Simulation summary

Ge3 V5 (I4/mcm, No. 140) | BEEF-vdW | enthalpy of formation -0.34 eV/atom; vs measured: formation enthalpy = -331.8 kJ/mol (tetragonal, 298 K)
Sc3Pd2Ni (P4/mmm), Co substituting for Pd, 1 in 8 | r2SCAN+SOC | density of states within about 0.4 eV of the Fermi energy 0.642 states/eV per atom
Tb3GaO6 (Cmc21) | r2SCAN | average electron effective mass 0.47 m_e
Al1 Fe2 V1 (Fm-3m, No. 225) | r2SCAN | calculated band gap E<sub>g</sub> 0.17 eV
CsBiCuCl6 (C2) | HSE06 | calculated smallest direct gap 2.57 eV | calculated band gap with SOC 2.51 eV
CrRh3As4 (Pm) | r2SCAN | total magnetic moment per atom 0.00 μB/atom
Te1 Y2 Zn2 (P-6m2, No. 187) | r2SCAN | unscreened Drude ħω_p 2.83 eV | unscreened plasma energy (minimum over polarisation directions) 2.02 eV | lowest plasmon energy 13.83 eV | solar absorptance of an opaque sample 54 % | daylight transmission at 10 nm thickness 58 % | hyperbolic window width 0.00 eV
Au1 Cu6 Pd5 (Cmmm, No. 65) | r2SCAN | ρ × λ (worst axis) 13.3 ×10⁻¹⁶ Ω m²